DFT results

According to r2SCAN, AlGa₈ (space group P1̄) has a lightness (L*) of 94, an a* value of 0.00, a b* (CIELAB color) of -1 and a C* of 2.
According to vdW-DF, ZnSrO₂ (space group R3̄m) has a conduction-band effective mass of 0.51 m_e.
According to r2SCAN, Cd₂CaSrO₄ (space group Cmmm) has an absolute value of the nuclear quadrupole coupling constant of calcium of 0.761 MHz, a max. NQR freq. (Ca) of 0.154 MHz, a principal component of the electric field gradient at the cadmium site of -1.80 ×10²¹ V/m² and a Cd quadrupolar asymmetry parameter ηQ of 0.50.
According to r²SCAN+U, Nb₂FeCa₂O₈ (space group C2/c) has a conduction-band effective mass of 5.90 m_e.
At the r²SCAN+rVV10 with HSE06 band edges level, Cu substituting for Zn in ZnBr₂ (space group I4₁/acd) shows a number of singly occupied orbitals in the +1 charge state of 2, a number of singly occupied orbitals in the 0 charge state of 1 and a number of singly occupied orbitals in the -1 charge state of 0.00.
According to r2SCAN, LaPt4Zn (space group P-6m2) has a density of states at the Fermi energy including spin-orbit interaction of 0.66 per eV per atom and an atomisation energy per atom including spin-orbit effects of 5.16 eV/atom.
At the r2SCAN level, InNi₂Mg₈ (space group C2/m) shows an imaginary part of the interband dielectric function at 3 eV of 9.9 and an imaginary part of the interband dielectric function at 5 eV of 2.1.
According to r²SCAN with HSE06's shift, HfO₂-Nb₂O₅-Al₂O₃ glass (19.7 mol% Nb₂O₅ and 7.6 mol% Al₂O₃, balance HfO₂) (remark: a learned potential made the glass) has a calculated E_Tauc of 4.429 eV and a refractive index at 633 nm of 2.102.